DFT results

Within r²SCAN+rVV10, CaMnBi2 in P4/nmm is found to have a calculated band gap with SOC of 0.00 eV. As measured, it has a band gap of 0 eV (a metal, no gap). Within r²SCAN+rVV10, BaMnSn2Se4 in Cmcm is found to have a per-atom electron population of the occupied Sn(5p) states of 1.7, a per-atom electron population of the occupied Se(4p) states of 4.9 and a Se 4p-band center vs. VBM (occupied states) of -3.34 eV. CaTiGa in P4/nmm was studied in PBEsol+DMFT, where its largest paramagnetic-state d-shell local moment at long times equals 0.370 Bohr magnetons, its max. d-shell μ_inst equals 1.699 Bohr magnetons and its ratio of the quasiparticle effective mass to the band mass equals 1.276. SrCoPdAl5 in Imm2 was studied in DFT (r2SCAN), where its CIELAB lightness equals 77, its a* equals 0.00, its CIELAB b* equals 1 and its CIE 1976 a,b chroma equals 1. SrMg3Si3 in Cmcm was studied in DFT (r2SCAN), where its average imaginary part of the interband relative permittivity (800–2500 nm) equals 8.9. V(I) (q = 0) (5-fold site) in α-Cs2CdI4 (28-atom cell) was studied in DD-r²SCANH, where its calculated largest gap near EF equals 2.898 eV and its maximum atom-resolved spin moment equals 0.236 Bohr magnetons. UCuAs2 in P4/nmm was studied in DFT (r2SCAN), where its ρ_calc equals 9.87 g/cm^3 and its cohesive energy Ec equals 4.45 eV atom⁻¹. Measurements on it find a density of 10.04 g/cm³ (tetragonal). a TiN(100)/Rh2S3(100) stack was studied in r²SCAN+rVV10 (remark: this method failed a lab check: work of separation), where its work per unit area to separate the interface into two free surfaces equals 1.42 J m-2. GaOF in Pmmn was studied in r²SCAN+rVV10, where its hull distance equals 64 meV per atom, its cohesive energy Ec equals 4.69 eV atom⁻¹ and its ρ_calc equals 5.46 g/cm^3. a cubic CdSe(110)/As2Te3(201) stack was studied in r²SCAN+rVV10, where its work per unit area to separate the interface into two free surfaces equals 0.26 J m-2, its smallest cross-interface atomic separation equals 3.00 Å and its dipole-induced potential shift at the interface equals 0.46 eV. CaFeV(P2O7)2 in P1 was studied in r²SCAN+U, where its density of states effective mass for electrons equals 20 m0, its effective conduction band density of states (300 K) equals 2.2e+21 cm^-3, its energy separation to the next conduction band of the same spin equals 0.00 eV, its spin splitting between the conduction band edges equals 1.62 eV, its hole effective mass mp* equals 15 m0 and its effective hole mass for density of states calculations equals 8.2 m0. Within DFT (r2SCAN), LaScGe in P4/nmm (remark: metallic, and in good metals electrons carry most of the heat) is found to have a Pugh's ductility index (B/G) of 1.66, a compressional wave velocity of 4.57 km/s, a transverse sound velocity of 2.64 km/s, a mean sound velocity vm of 2.93 km/s, a Debye temperature TD of 295 K and a minimum lattice contribution to the thermal conductivity of 0.63 W/mK. Sn2GeSi in I-42d was studied in DFT (r2SCAN), where its per-axis rms displacement of Sn atoms from equilibrium at 0 K equals 0.039 Å, its per-axis rms displacement of Ge atoms from equilibrium at 0 K equals 0.042 Å and its per-axis rms displacement of Si atoms from equilibrium at 0 K equals 0.051 Å. Within DFT (LDA), Li4CoFeS4 in P1 (compare: mixture) is found to have a V0 (LDA) of 14.03 Å^3/atom, an E_f (LDA) of -0.903 eV atom⁻¹ and a maximum local magnetic moment (LDA) of 1.36 Bohr magnetons. Holes in SnF4 in I4/mmm was studied in r²SCAN with spin–orbit coupling, where its Seebeck coefficient α for a doping density of 1e+18/cm³ at 300 K equals 776 μV K⁻¹, its Seebeck coefficient α for a doping density of 1e+19/cm³ at 300 K equals 578 μV K⁻¹, its Seebeck coefficient α for a doping density of 1e+20/cm³ at 300 K equals 381 μV K⁻¹ and its Seebeck coefficient α for a doping density of 1e+21/cm³ at 300 K equals 197 μV K⁻¹. Within DFT (r2SCAN), the (110) surface of InRhTeO6 in P42nm is found to have a work function φ of 6.6 eV. Ca3Cu2Zn4 in C2/m was studied in DFT (r2SCAN), where its reflectance at a wavelength of 450 nm equals 69 %, its reflectance at a wavelength of 550 nm equals 71 %, its reflectance at a wavelength of 633 nm equals 71 % and its reflectance at a wavelength of 650 nm equals 72 %. Pb2CuNpS5 in Cmc21 was studied in hybrid DFT (HSE06), where its calculated band gap Eg equals 0.5 eV. TiMoCo6 in P4/mmm was studied in DFT-PBEsol, where its average volume per atom equals 11 Å^3/atom. YSc2Al3 in P4/mmm was studied in DFT (r2SCAN), where its compression modulus equals 75 GPa. SrLaAgS3 in Pnma was studied in r²SCAN+rVV10, where its dω/dP of the highest-frequency phonon equals 4.9 cm-1/GPa, its Grüneisen parameter γi of the highest-wavenumber mode equals 0.86, its smallest Gruneisen parameter of phonon modes at 50 cm-1 and above equals 0.6 and its bulk modulus of elasticity equals 51 GPa. Within hybrid DFT (HSE06), S(i) in Be2SeS in I-42d (remark: further charges may be stable) is found to have a transition level (2+/0) above Ev of 0.43 eV, a transition level (2+/0) below Ec of 3.27 eV, a transition level (0/2−) above Ev of 3.41 eV and a transition level (0/2−) below Ec of 0.29 eV. CsPbAsS4 in P21 was studied in r²SCAN+rVV10, where its mean atoms-in-molecules (AIM) basin volume for Cs equals 38.3 Å³, its mean atoms-in-molecules (AIM) basin volume for Pb equals 24.2 Å³, its mean atoms-in-molecules (AIM) basin volume for As equals 13.6 Å³ and its mean atoms-in-molecules (AIM) basin volume for S equals 31.6 Å³. MgScIn6 in P4/mmm was studied in DFT-PBEsol, where its electronic DOS in a window of about ±0.2 eV centered on the Fermi energy equals 0.576 states/eV per atom. CeAuAl3 in I4mm was studied in DFT (r2SCAN), where its ΔHf equals -0.7 eV atom⁻¹. Li3Zn2Sn4 in P63/mmc was studied in DFT (r2SCAN), where its ε1 at 633 nm equals 15 and its ε″(633 nm) equals 15. Within r²SCAN+rVV10, Rb2LaUSe4 in P2/m is found to have a hull distance of 1 meV per atom, a cohesive energy Ec of 4.69 eV atom⁻¹, a ρ_calc of 5.45 g/cm^3 and a DFT+SOC formation energy of -1.835 eV atom⁻¹. FePdCl5 in C2/c was studied in r²SCAN+U+rVV10, where its hull distance equals 107 meV per atom and its ρ_calc equals 3.08 g/cm^3. Within r²SCAN with HSE06 band edges, Zr(Hf) in monoclinic HfO2 in P21/c (remark: further charges may be stable) is found to have an acceptor level (0/1−) above Ev of 5.36 eV and a double acceptor level (1−/2−) above Ev of 5.61 eV. Within DFT (r2SCAN), La3Al2Si4 in C2/m is found to have a shear modulus of elasticity of 49.1 GPa, an elastic modulus of 122 GPa, a Poisson's ratio of 0.25, a ρ_calc of 4.76 g/cm^3, a K of 79.0 GPa and a universal elastic anisotropy index of 0.40. The (001) surface of LaCoGe3 in I4mm (ending in La over Ge) was studied in DFT (r2SCAN), where its work function φ equals 2.7 eV. Within optB88-vdW, Hf3Ta2WN6 in P3m1 is found to have a calculated band gap Eg of 0.0 eV.